First-principles data

r²SCAN run on CsCdAuS2 (Cmme) finished: conventional cell volume = 575.8 Å³, number of atoms in the cell = 20
r²SCAN run on Mg2LaZn4 (I4/mmm) finished: conventional cell volume = 271.0 Å³, number of atoms in the cell = 14
GGA-PBE run on MoRu (P4/mmm) finished: conventional cell volume = 29.62 Å³, number of formula units Z = 1
GFN1-xTB (tight binding) run on WMoS4 (Cmm2) (remark: doubtful: it relaxed to a cell whose proportions differ from the given one's by over 8%) finished: conventional cell volume = 208.4 Å³, number of formula units Z = 2
r²SCAN run on Li2SnS2Se (Cmc21) finished: conventional cell volume (Z = 4) = 560.2 Å³
r²SCAN run on CaS2O6 (P21/c) finished: conventional cell volume = 293.2 Å³, number of formula units Z = 2, volume per atom = 16.29 Å³
r²SCAN run on Ti2MoGa (Cmcm) finished: conventional cell volume = 249.4 Å³, number of formula units Z = 4
GGA-PBEsol run on YScTe (P4/nmm) finished: conventional cell volume (6 atoms) = 144.7 Å³
HSE06+D3(BJ) run on TaZr2S5Se (P3m1) finished: conventional cell volume = 184.3 Å³, number of atoms in the cell = 9, volume per atom = 20.48 Å³
MACE-MPA-0 (machine-learned potential) run on TiCo4Ga3 (Pmmm) finished: conventional cell volume (8 atoms) = 97.74 Å³
r²SCAN run on Ag2Zr(BO3)2 (C2/m) finished: conventional cell volume (22 atoms) = 260.3 Å³
GGA-PBEsol run on Ti2Ge2N (P63/mmc) finished: conventional cell volume (10 atoms) = 136.5 Å³